{"formula": "CuLa₂SbS₅", "sg": "Ima2, orthorhombic", "xc": "DFT (r2SCAN)", "La 5d orbital occupancy per atom": 1.8, "La 4f orbital occupancy per atom": 0.2, "centroid of the occupied La 4f PDOS (E_VBM = 0) [eV]": -1.55, "Cu 3d orbital occupancy per atom": 9.7, "centroid of the occupied Cu 3d PDOS (E_VBM = 0) [eV]": -1.64, "Sb 5s orbital occupancy per atom": 1.8}
{"formula": "GaFeMn₁₄", "sg": "Cmmm, orthorhombic", "xc": "DFT (r2SCAN)", "saturation magnetization [T]": 0.40, "spin polarization at the Fermi level [%]": 18}
{"formula": "CuPt₃Sc₄", "sg": "Pm, monoclinic", "xc": "DFT (r2SCAN)", "CIELAB lightness": 74, "color coordinate a*": -1, "b*": 2, "metric chroma C*ab": 2}
{"formula": "α-BeH₂", "sg": "Ibam, orthorhombic", "case": "calculated at 300 K", "xc": "DFT (r2SCAN)", "phonon thermal conductivity in the a direction inside one 100 nm grain [W/m-K]": 7.9, "intragrain lattice thermal conductivity along b for a grain size of 100 nm [W/m-K]": 10, "intragranular κ_lat along the c axis (grain size 100 nm) [W/m-K]": 14}